Calculated properties

compound	symmetry	method	remark	result
cubic CrIr3 intermetallic	Pm-3m	TPSS	-	unit cell volume 54.96 Å³; number of formula units Z 1
cubic HgTe (mercury telluride)	F-43m	SCAN	-	unit-cell volume (Z = 4) 272.8 Å³
wurtzite MgTe	-	DFT-PBE	-	unit cell volume (4 atoms) 137.9 Å³; volume per atom 34.48 Å³
tetragonal La2BiAlO6 (lanthanum bismuth aluminum oxide)	I4/m	DFT (r2SCAN)	-	unit-cell volume 272.3 Å³; number of atoms in the cell 20
tetragonal PtS (platinum sulfide)	P4_2/mmc	vdW-DF3-opt1	-	volume of the unit cell 74.12 Å³; number of atoms in the cell 4
monoclinic Sr18NiTi8O36 (strontium nickel titanium oxide)	C2/m	DFT (r2SCAN)	-	unit cell volume 1696 Å³; number of formula units Z 2
orthorhombic V2CuZn intermetallic	Ama2	DFT-PBEsol	-	conventional cell volume 206.4 Å³; number of atoms in the cell 16
hexagonal Hf2Co3Si (hafnium cobalt silicide)	P6_3/mmc	rMS-RPBEl	-	cell volume V 160.0 Å³; number of atoms in the cell 12
A15 Zr3Au	-	DFT-PBEsol	-	cell volume (8 atoms) 161.9 Å³
tetragonal SrAg2SiS4	I-42m	r2SCAN+rVV10	-	volume of the conventional unit cell (Z = 2) 344.6 Å³; volume per atom 21.54 Å³
orthorhombic Sr3B2N4	Immm	DFT (r2SCAN)	-	volume of the unit cell 288.7 Å³; number of formula units Z 2; volume per atom 16.04 Å³
tetragonal ZrZn2Ge (zirconium zinc germanide)	I4/mmm	DFT (LDA)	-	volume of the conventional unit cell (Z = 2) 128.5 Å³; volume per atom 16.06 Å³
HfTiMoPt	I4/mmm	hybrid DFT (HSE06)	-	volume of the unit cell (Z = 4) 269.3 Å³
orthorhombic MnFe4 intermetallic	Fmmm	MEAM (force field)	-	unit cell volume (20 atoms) 236.6 Å³; volume per atom 11.83 Å³
HgZnSSe	R3m	DFT-PBEsol	-	unit cell volume (hexagonal axes) 286.3 Å³; number of formula units Z 3
hexagonal GeC	P-6m2	GFN1-xTB (tight binding)	-	volume of the unit cell 22.65 Å³; number of formula units Z 1
SrSnSeO6	P312	SevenNet-0+D3(BJ) (machine-learned potential)	-	conventional cell volume (9 atoms) 125.3 Å³
monoclinic GeSi3O8	C2	DFT-PBE	-	unit cell volume 365.2 Å³; number of formula units Z 2
orthorhombic Ta5W intermetallic	Cmmm	PET-OMAD-S (machine-learned potential)	-	volume of the unit cell (Z = 2) 207.5 Å³; volume per atom 17.29 Å³
monoclinic Cs16CaHg7I8Br24	Cm	HSEsol	-	cell volume V 4834 Å³; number of atoms in the cell 112
stannite-type Cu2HgSnTe4	-	MACE-MPA-0 (machine-learned potential)	-	volume of the conventional unit cell 500.3 Å³; number of formula units Z 2
tetragonal Co2PtPdSi2 (cobalt platinum palladium silicide)	P-4m2	DFT-PBEsol	-	unit cell volume 80.72 Å³; number of atoms in the cell 6
orthorhombic Ti2TaPt5 intermetallic	Ibam	DFT (r2SCAN)	-	volume of the unit cell (32 atoms) 503.0 Å³
cubic Ac2FeAlO6 (actinium iron aluminum oxide)	Fm-3m	DFT (r2SCAN)	-	cell volume 482.4 Å³; number of formula units Z 4; volume per atom 12.06 Å³
OsO2	P42/mnm	r2SCAN-L	-	cell volume 65.22 Å³; number of atoms in the cell 6
HfTiVN3	P3m1	WC	doubtful	volume of the conventional unit cell 59.14 Å³; number of atoms in the cell 6
MgSiO3 post-perovskite	Cmcm	r2SCAN+D3(BJ)	-	unit cell volume 160.3 Å³; number of formula units Z 4
monoclinic Ag4Ga4SeSTe6	Pm	DFT-PBEsol	-	volume of the conventional unit cell 359.3 Å³; number of formula units Z 1
Nb2MnRu	Fm-3m	DFT (LDA)	-	unit cell volume (16 atoms) 229.6 Å³; volume per atom 14.35 Å³
rhombohedral Y2Sc2AlN5 (yttrium scandium aluminum nitride)	R3m	DFT-PBEsol	-	volume of the conventional unit cell (hexagonal axes) 355.3 Å³; number of atoms in the cell 30
monoclinic Nb2Mn4Al3C3 (niobium manganese aluminum carbide)	C2/c	DFT (r2SCAN)	-	unit-cell volume 576.5 Å³; number of atoms in the cell 48; volume per atom 12.01 Å³
monoclinic ordered CuGa0.5Al0.5SSe	C2	MACE-MPA-0+D3(BJ) (machine-learned potential)	-	unit cell volume (16 atoms) 317.7 Å³